Calculated properties

We ran r2SCAN+D3(BJ) on Sr2Li2PAs (#187) (keeping the Li2Ba2PAs lattice) and found that its computed band gap Eg is 1.27 eV.
We ran vdW-DF2 on a CuPt3(1 1 0) slab (#123) (7.7 Å thick film) and found that its computed band gap Eg is 0.00 eV.
When V2CdBaO7 (#62) is calculated with HSE06, the computed band gap Eg is 4.72 eV.
When BiCrSe2 (#166) (keeping the CrBiS2 lattice) is calculated with HISS, the computed band gap Eg is 0.00 eV.
When Mg2Ti2Ir2InAl (P-4m2) (+1% biaxial strain in the (001) plane) is calculated with HSE06, the computed band gap Eg is 1.28 eV.
We ran SOGGA on TiZr3Se8 (#65) (ε_[010] = +1.5%, uniaxial) and found that its computed band gap Eg is 0.00 eV.
We ran r2SCANh on magnesium carbodiimide (#166) and found that its computed band gap Eg is 5.07 eV.
When cupric chromate (#74) is calculated with HSE06, the computed band gap Eg is 2.98 eV.
We ran HSE06 on ScBeKSe3 (#63) and found that its computed band gap Eg is 2.51 eV.
When Nb3W4Mo (P4/mmm) (-3% uniaxial strain along [110]) is calculated with r2SCAN, the computed band gap Eg is 0.00 eV.
We ran r2SCANh on Ta3BiO10 (#25) and found that its computed band gap Eg is 0.85 eV.
When the (110) surface of TiAuZn2 (F-43m) (11.0 Å film) is calculated with HSE06, the computed band gap Eg is 0.00 eV.
When Pd2CdAuZn (Cmcm) is calculated with HSE12s, the computed band gap Eg is 0.00 eV.
When Cu12Sb4S13 tetrahedrite is calculated with HSE06+D3, the computed band gap Eg is 0.00 eV.
We ran r2SCAN on Rh5FeMg2Si2 (#127) and found that its computed band gap Eg is 0.00 eV.
We ran r2SCAN+rVV10 on Y3Ca2Se6 (#12) and found that its computed band gap Eg is 0.00 eV.